| compound | symmetry | theory | remark | result |
|---|---|---|---|---|
| K₂MgSiS₄ | I4̄2m, no. 121 | TM | - | unit cell volume 361.4 Å³; number of atoms in the cell 16 |
| AlGaPbBr6 | R3 | r2SCAN+D3(BJ) | - | unit cell volume (hexagonal axes, 27 atoms) 903.8 Å³ |
| Cu₂Hg₂SiSe₅ | C222₁, no. 20 | r2SCAN+rVV10 | - | unit cell volume 924.0 Å³; number of formula units Z 4 |
| Ir₆Rh₆TiAl₃ | Fmm2, no. 42 | r2SCAN | - | unit cell volume (Z = 4) 891.3 Å³ |
| Ba₂SbF | R3̄m, no. 166 | r2SCAN+rVV10 | - | unit cell volume (hexagonal axes, 12 atoms) 383.6 Å³ |
| Ta₆ON₅ | I4/mmm, no. 139 | PBEsol | - | unit cell volume 298.2 Å³; number of atoms in the cell 24; volume per atom 12.43 Å³ |
| Na2AuBi | P63/mmc | r2SCAN+rVV10 | - | unit cell volume (8 atoms) 207.8 Å³ |
| Fe₄GaB₄ | P4̄m2, no. 115 | r2SCAN | - | unit cell volume (9 atoms) 78.57 Å³ |
| PdMn₃B₂ | Fmm2, no. 42 | HSE06 | - | unit cell volume 276.7 Å³; number of formula units Z 4 |
| Sn₂CGe | P4̄m2, no. 115 | PBE+D3(BJ) | - | unit cell volume (4 atoms) 89.09 Å³ |
| Nb₁₁Tc₇O₅₂ | P1, no. 1 | r2SCAN | - | unit cell volume (Z = 1) 1210 Å³ |
| CuAg₃O₂ | R3̄m, no. 166 | MACE-MPA-0 (machine-learned potential) | - | unit cell volume (hexagonal axes) 310.2 Å³; number of formula units Z 3; volume per atom 17.24 Å³ |
| YSc₃Ag₄ | P4/mmm, no. 123 | r2SCAN | - | unit cell volume (Z = 1) 167.4 Å³ |
| SrGe₆ | Cmcm, no. 63 | r2SCAN | - | unit cell volume 653.8 Å³; number of atoms in the cell 28 |
| Pb₃Zr₃In₂N₂ | P4̄m2, no. 115 | PET-MAD-S 1.6 (machine-learned potential) | - | unit cell volume (Z = 1) 230.4 Å³ |
| C15 HfV₂ | - | revPBE+D3 | - | unit cell volume (Z = 8) 369.8 Å³; volume per atom 15.41 Å³ |
| Sr₂FeAlO₆ | P4/mmm, no. 123 | r2SCANh | - | unit cell volume (10 atoms) 108.7 Å³ |
| Ca3WO6 | P21/c | AM05 | - | unit cell volume 255.2 Å³; number of formula units Z 2 |
| In₂GaAl₃N₆ | P3m1, no. 156 | PET-OMAD-S+D3(BJ) (machine-learned potential) | - | unit cell volume (12 atoms) 115.9 Å³ |
| Rb₂HgSe | Fm3̄m, no. 225 | vdW-DF | - | unit cell volume 583.9 Å³; number of atoms in the cell 16; volume per atom 36.49 Å³ |
| VWO5 | I4mm | PBE | - | unit cell volume (Z = 2) 233.7 Å³; volume per atom 16.69 Å³ |
| TiBr₂I₂ | Cmmm, no. 65 | MACE-MPA-0+D3(BJ) (machine-learned potential) | doubtful: it relaxed to a cell whose proportions differ from the given one's by over 8% | unit cell volume (Z = 2) 320.7 Å³; volume per atom 32.07 Å³ |
| CsPb₂S₂F | Cm, no. 8 | r2SCAN | - | unit cell volume (12 atoms) 340.4 Å³ |
| HfNiCuIn | F-43m | LDA | - | unit cell volume (Z = 4) 235.7 Å³; volume per atom 14.73 Å³ |
| CdTiGa2 | P4/mmm | LDA | - | unit cell volume (Z = 1) 63.55 Å³ |
| Ta₂MoH₂ | C2/m, no. 12 | r2SCAN | - | unit cell volume (Z = 2) 113.2 Å³; volume per atom 11.32 Å³ |
| Y₂AlSi₃ | Imm2, no. 44 | r2SCAN | - | unit cell volume 238.0 Å³; number of atoms in the cell 12; volume per atom 19.83 Å³ |
| CsRbPdGe2 | P-6m2 | PET-OMat-S (machine-learned potential) | - | unit cell volume 227.7 Å³; number of atoms in the cell 5 |
| InGa₂AlS₆ | Cm, no. 8 | PBE | - | unit cell volume (20 atoms) 443.5 Å³ |
| Ni₂SbTe | P6̄m2, no. 187 | PBEsol | - | unit cell volume (4 atoms) 69.16 Å³ |
| AgNCO | R3m | PET-OMat-S (machine-learned potential) | - | unit cell volume (hexagonal axes) 191.6 Å³; number of atoms in the cell 12; volume per atom 15.97 Å³ |
| TiTa₂W | C2, no. 5 | r2SCAN | - | unit cell volume 137.1 Å³; number of atoms in the cell 8 |